DFT results

Within LDA+U, CdSiMoO6 [P312] is found to have a unit cell volume (Z = 1) of 98.28 Å³ and a volume per atom of 10.92 Å³. Within LDA, BSb [P63/mmc] is found to have a unit cell volume (4 atoms) of 89.86 Å³. monoclinic Hf6CoNi3Si6 [Cm, No. 8] was studied in r²SCAN, where its unit cell volume (Z = 2) equals 481.0 Å³. Within r2SCAN+D3(BJ), tetragonal MgCdZn2S4 [P-42m, No. 111] is found to have a unit cell volume of 170.9 Å³ and a number of atoms in the cell of 8. Within r2SCAN+U, monoclinic BiCrF5 [C2/c, No. 15] is found to have a unit cell volume (Z = 4) of 461.4 Å³. Within r²SCAN, triclinic LiSi2BO6 [P1, No. 1] is found to have a unit cell volume (Z = 2) of 211.8 Å³ and a volume per atom of 10.59 Å³. Within PET-OMat-S (machine-learned potential), Mg3Ga2Al [Ibam] is found to have a unit cell volume (24 atoms) of 486.1 Å³. trigonal PtSeTe [P3m1, No. 156] was studied in optB88-vdW, where its unit cell volume (3 atoms) equals 72.72 Å³ and its volume per atom equals 24.24 Å³. orthorhombic TiPd5 [Cmmm, No. 65] was studied in WC, where its unit cell volume (12 atoms) equals 175.1 Å³ and its volume per atom equals 14.59 Å³. rutile SnO2 [P4_2/mnm, No. 136] was studied in AM05, where its unit cell volume (6 atoms) equals 75.68 Å³ and its volume per atom equals 12.61 Å³. rhombohedral Cu3NbSeTe3 [R3m, No. 160] was studied in HSE06, where its unit cell volume (hexagonal axes) equals 630.2 Å³ and its number of formula units Z equals 3. Within r2SCAN+U, triclinic Mg3Ni4O8 [P1, No. 1] is found to have a unit cell volume (Z = 3) of 427.1 Å³. Within r²SCAN, BaWSiN4 [P63] is found to have a unit cell volume of 230.3 Å³, a number of atoms in the cell of 14 and a volume per atom of 16.45 Å³. Within rVV10, CTe2 [Pnma] is found to have a unit cell volume (12 atoms) of 405.6 Å³ and a volume per atom of 33.80 Å³. Within PBEsol, monoclinic TiPdSi2 [P2_1/m, No. 11] is found to have a unit cell volume of 117.5 Å³ and a number of formula units Z of 2. Within r2SCAN+rVV10, cubic CaPbFe2O6 [Fm-3m, No. 225] is found to have a unit cell volume of 437.6 Å³ and a number of formula units Z of 4. Within r2SCAN+U, monoclinic La2Gd2Cu2TiO10 [P2_1/c, No. 14] is found to have a unit cell volume (Z = 2) of 428.4 Å³. Ti5Mo3C2N2 [C2] was studied in PBEsol, where its unit cell volume (Z = 2) equals 297.8 Å³. trigonal InAl5N6 [P3m1, No. 156] was studied in r²SCAN, where its unit cell volume (Z = 1) equals 134.4 Å³ and its volume per atom equals 11.20 Å³. Within r²SCAN, orthorhombic Ta2RuAu [Pmma, No. 51] is found to have a unit cell volume of 532.5 Å³ and a number of formula units Z of 8. tetragonal Pb5S4Se [I4/mmm, No. 139] was studied in LDA, where its unit cell volume (20 atoms) equals 511.8 Å³ and its volume per atom equals 25.59 Å³. orthorhombic CaLaRhNi [Amm2, No. 38] was studied in sX-LDA, where its unit cell volume equals 172.3 Å³ and its number of atoms in the cell equals 8. Within r²SCAN, rhombohedral Zr2WMo3 [R-3m, No. 166] is found to have a unit cell volume (hexagonal axes, 18 atoms) of 330.1 Å³. Within PET-OMAD-S (machine-learned potential), orthorhombic TaNbO5 [Pmn2_1, No. 31] is found to have a unit cell volume (Z = 2) of 193.8 Å³ and a volume per atom of 13.84 Å³. Within r2SCAN+SOC, tetragonal Zr2Ir [I4/mcm, No. 140] is found to have a unit cell volume of 244.3 Å³, a number of atoms in the cell of 12 and a volume per atom of 20.36 Å³. Within PBEsol, rhombohedral In4Al3N7 [R3m, No. 160] is found to have a unit cell volume (hexagonal axes) of 450.4 Å³ and a number of formula units Z of 3. Within SOGGA, orthorhombic AuCrO2 [Cmcm, No. 63] is found to have a unit cell volume (Z = 4) of 183.5 Å³. Within HSE06, tetragonal Mn5Fe3Co4Sn2Si2 [I-42m, No. 121] (remark: doubtful: the cell isn't fully relaxed) is found to have a unit cell volume of 444.4 Å³, a number of formula units Z of 2 and a volume per atom of 13.89 Å³. Within r2SCAN+SOC, YHfRuIr [I4/mmm] is found to have a unit cell volume of 294.6 Å³ and a number of formula units Z of 4. Within r²SCAN, rhombohedral Hg2SeTe [R3m, No. 160] is found to have a unit cell volume (hexagonal axes, 12 atoms) of 391.3 Å³. Within PBE, Ga4P3N [Cm] is found to have a unit cell volume (Z = 2) of 294.5 Å³ and a volume per atom of 18.41 Å³. Within r²SCAN, trigonal Y2Pt4PbGa [P312, No. 149] is found to have a unit cell volume (24 atoms) of 477.3 Å³.